Mo2SiSe2S4 (No. 11) by r²SCAN+rVV10 → largest principal value of the lattice thermal conductivity tensor at 300 K from r²SCAN with van der Waals interactions 52.3 W m⁻¹ K⁻¹